Compound; Space group; Case; Theory; Remark; Result
Cu2Cs6Si2Te7Se; #8; -; DFT-r2SCAN; -; formation energy -0.84 eV/atom
Cs4LaI7; C2/m; -; r2SCAN+rVV10; -; "energy above hull 68 meV/atom; cohesive energy 3.20 eV/atom; density 4.04 g/cm³; formation energy with spin-orbit coupling -1.724 eV/atom"
V(CO3)2 (vanadium(IV) carbonate); #14; at 300 K; r2SCAN+U; -; "median free path (heat carriers) 11 nm; median speed (heat carriers) 3.2 km/s; median lifetime (heat carriers) 3.2 ps"
SnCs2Se3; #12; at 300 K; r2SCAN+rVV10; -; "frequency below which heat is carried in 100 nm grains (50%) 24 cm-1; frequency below which heat is carried in 100 nm grains (90%) 66 cm-1"
NaRaP; P-62m; (11-20) surface; DFT-r2SCAN; may be polar; surface energy 0.61 J/m2
Zn5MgBa2; #1; -; DFT-r2SCAN; -; formation energy -0.17 eV/atom
hexagonal zirconium(II) oxide; -; (10-11)-oriented surface, terminated by O over Zr; DFT-r2SCAN; -; surface energy 1.68 J/m2
Sn5PbSiO8; P-4m2; middle pair; DFT-PBEsol; doubtful: the cells may differ in a second way, such as a distortion that only some of them made, so their differences needn't come from the stated change; interaction energy of the pair (negative for attraction) 0.042 eV
Sn2HfGe3Se12; P1; -; DFT (LDA); doubtful: it includes the strain energy of another functional's geometry; formation energy -0.28 eV/atom
La3CTe; #62; -; r2SCAN+rVV10; -; "resistivity times mean free path along worst axis 106 ×10⁻¹⁶ Ω m²; spin polarisation of current 93 %"
α-gallium germanium telluride; -; -; r2SCAN and r2SCAN+rVV10; -; "electronic permittivity 10.4; ionic permittivity 1.40; refractive index 3.23; birefringence 0.446; reflectance below the gap 0.278; electronic polarisability 15.0 Å³ per formula unit"
Ni2NdGe2; #139; -; DFT-r2SCAN; -; "plasma frequency 4.74 eV; rms Fermi velocity 4.80 ×10⁵ m/s; resistivity times mean free path 11.6 ×10⁻¹⁶ Ω m²; lowest plasma frequency 4.33 eV; highest plasma frequency 5.48 eV; resistivity times mean free path along best axis 9.85 ×10⁻¹⁶ Ω m²"
Ac2Ba2S5; #64; -; r2SCAN+rVV10; -; band centre from the valence band top (filled shells, S 3p) -1.44 eV
HfCrSe4; #10; -; r2SCAN+rVV10; -; site moments (Cr) 2.73 μB
Pt8V; #139; -; DFT-r2SCAN; -; "absorption of a small sphere in water (400 to 700 nm) 8.8 μm²/μm³; absorption of a small sphere in water (700 to 1350 nm) 1.9 μm²/μm³"
Y3InC; Pm-3m; -; DFT-r2SCAN; -; "mean on site force constant (Y) 117 N/m; mean on site force constant (In) 61 N/m; mean on site force constant (C) 133 N/m"
tetragonal AgTmTe2; -; electron transport; r2SCAN+SOC; The undoped crystal's own electrons and holes change the coefficient by 10 μV/K or more up to 10¹⁸ per cm³ at 900 K, and the second set's often at heavier doping and lower temperature too. Those values hang on the gap, and on giving electrons and holes the same relaxation time. r2SCAN usually makes a gap too narrow. In the DFT code and without spin-orbit coupling, HSE06 gives these bands a gap of 1.40 eV; "highest power factor over relaxation time (with a coefficient of at least 100 microvolt per K, 300 K) 8.4 ×10¹⁰ W/(m K² s); highest power factor over relaxation time (with a coefficient of at least 100 microvolt per K, 600 K) 31 ×10¹⁰ W/(m K² s)"
lithium tantalate (11-20) (R3c)/CaCd2Sb2 (10-11) (P-3m1) interface; -; -; r2SCAN+rVV10 with HSE06 band edges; -; "valence offset (film less substrate) -4.53 eV; conduction offset (film less substrate) 0.13 eV"
Tl2LaAcSe2S2; #10; +0.75% shear strain between [010] and [100]; r2SCAN+SOC; -; calculated smallest direct gap 2.299 eV
AlAgPd2; #123; -; DFT-r2SCAN; -; "unscreened plasma energy of free electrons 6.93 eV; least unscreened plasma energy over polarisations 6.36 eV; plasmonic quality −ε1/ε2 at 633 nm 1.0; sunlight absorbed by an opaque piece 30 %; daylight through a 10 nm film 39 %; width of hyperbolic range 0.00 eV"
In3Pu; #221; -; DFT-r2SCAN; -; "mean Bader basin volume (Pu) 23.3 Å³; mean Bader basin volume (In) 25.7 Å³"
AlCu; P6/mmm; +1.2% uniaxial strain along [1-100]; DFT-r2SCAN; -; lowest optical phonon at the zone centre (negative if imaginary) 83.45 cm⁻¹
CaTa2O6; Pnma; at 300 K; DFT-r2SCAN; -; "median speed (heat carriers along the worst direction) 1.9 km/s; median lifetime (heat carriers along the worst direction) 13 ps"
MoLi3Br8; #3; -; DFT-HSE06; -; calculated gap of one spin 1.85 eV
ReVMo2Te8; #44; +2% biaxial strain in the (010) plane; rev-vdW-DF2; doubtful: the gap is so narrow that the bands may be inverted; electron effective mass 1.19 m_e
Eu3CaN2H2; #8; -; DFT-r2SCAN; -; calculated whole band gap of the insulating spin 2.66 eV
Mo2FeCsO8; #164; -; r2SCAN+U; -; "gap slope with pressure 22.9 meV/GPa; calculated gap slope with log volume -0.56 eV; calculated least direct gap slope with log volume -0.60 eV; log moment slope with log volume 0.01; hydrostatic bulk modulus 24.4 GPa"
CrLiP2Se6; #5; -; r2SCAN+rVV10; -; "hole mass (along b) 1.1 m_e; hole mass (at 10° from the normal to the bc plane) 1.3 m_e; hole mass (at 10° from c) 2.0 m_e"
BeCaI4; #62; -; r2SCAN+rVV10; -; "density 4.16 g/cm³; cohesive energy 3.16 eV/atom"
Ba3SiO5 (tribarium silicate); #140; -; DFT-r2SCAN; -; "mean electronic relative permittivity 3.554; long-wavelength refractive index (mean over directions) 1.885; birefringence (extraordinary less ordinary index) -0.011"
AuBe5-type Ni5U; -; +3% biaxial strain in the (001) plane; r2SCAN+SOC; -; volume 12.8 Å³/atom
AlInNi2O5; #12; -; r2SCAN+U; -; "largest atomic moment 1.68 μB; magnetisation 0.00 T; lead of parallel spins over the best other order -68 meV per magnetic atom"